Calculated properties

SiTe₃O₈ (Ia3̄)
functional: HSE06
ΔEf: -1.3 eV atom⁻¹

cubic ZnS
functional: r2SCANh
ΔEf: -1.0 eV atom⁻¹
measured: formation enthalpy = -205.98 kJ/mol, or -1.0674 eV/atom (298 K, more stable of two crystalline forms)